Calculations on Rb3KI4 in Cmmm, No. 65 (-1% (001) biaxial strain) with GGA-PBEsol yield a theoretical band gap of 3.80 eV.
Calculations on a-Te0.38S0.35Ge0.27 with r²SCAN+rVV10 (remark: a learned potential made the glass) yield a density of 4.244 g/cm³, a Young's modulus of 19.054 GPa, a mean coordination of 2.567, a mean bond length of 2.443 Å and a formation energy of -0.118 eV/atom.